First-principles data

Compound & Symmetry & Method & Result & measured \\
\hline
Ba$_3$AgAu & P$\bar{1}$, triclinic & r2SCAN & energy above the ground-state hull 27 meV atom⁻¹; cohesion energy 2.90 eV per atom; density of states at the Fermi level 0.89 per eV per atom; γ$_{bare}$ 10.55 mJ/(mol K²); mass density 5.71 g/cm^3; formation enthalpy with spin-orbit coupling -0.416 eV per atom & - \\
CaBiO$_3$ & Pnma, orthorhombic & r2SCAN & energy above the ground-state hull 132 meV atom⁻¹; cohesion energy 4.46 eV per atom; density of states at the Fermi level 0.18 per eV per atom; γ$_{bare}$ 2.10 mJ/(mol K²); mass density 6.66 g/cm^3; formation enthalpy with spin-orbit coupling -1.800 eV per atom & - \\
LaNi$_4$Ir & Cmmm, orthorhombic & r2SCAN & energy above the ground-state hull 3 meV atom⁻¹; cohesion energy 5.26 eV per atom; density of states at the Fermi level 0.80 per eV per atom; γ$_{bare}$ 11.28 mJ/(mol K²); mass density 10.65 g/cm^3; formation enthalpy with spin-orbit coupling -0.320 eV per atom & - \\
Sr2Ir3Ga9 & C2/c & r2SCAN & energy above the ground-state hull 0.0 meV atom⁻¹; cohesion energy 4.19 eV per atom; density of states at the Fermi level 0.34 per eV per atom; γ$_{bare}$ 11.1 mJ/(mol K²); mass density 9.32 g/cm^3; formation enthalpy with spin-orbit coupling -0.578 eV per atom & - \\
Cr$_3$P$_2$ (chromium(II) phosphide) & Pnma, orthorhombic & r2SCAN & energy above the ground-state hull 23 meV atom⁻¹; cohesion energy 3.90 eV per atom; density of states at the Fermi level 0.29 per eV per atom; γ$_{bare}$ 3.35 mJ/(mol K²); mass density 5.24 g/cm^3 & - \\
La$_4$Sb$_2$AsP & P2/m, monoclinic & r2SCAN+rVV10 & energy above the ground-state hull 24 meV atom⁻¹; cohesion energy 5.29 eV per atom; density of states at the Fermi level 0.06 per eV per atom; γ$_{bare}$ 1.12 mJ/(mol K²); mass density 5.96 g/cm^3; formation enthalpy with spin-orbit coupling -1.653 eV per atom & - \\
Sr$_2$Zn$_3$Ga$_2$ & C2/m, monoclinic & r2SCAN & energy above the ground-state hull 75 meV atom⁻¹; cohesion energy 2.28 eV per atom; density of states at the Fermi level 0.58 per eV per atom; γ$_{bare}$ 9.52 mJ/(mol K²); mass density 5.02 g/cm^3 & - \\
Sn (tin) & P6/mmm, hexagonal & r2SCAN & energy above the ground-state hull 136 meV atom⁻¹; cohesion energy 3.12 eV per atom; density of states at the Fermi level 0.47 per eV per atom; γ$_{bare}$ 1.11 mJ/(mol K²); mass density 7.16 g/cm^3; formation enthalpy with spin-orbit coupling 0.138 eV per atom & Sn (A5, I41/amd): density 7.3 g/cm³ (298 K); Sn (I41/amd): cohesive energy 302.1 kJ/mol, or 3.131 eV per atom (atomization enthalpy at 298 K), Sommerfeld coefficient 1.8 mJ/(mol K²); Sn (grey, Fd-3m): formation enthalpy -2.1 kJ/mol (298 K) \\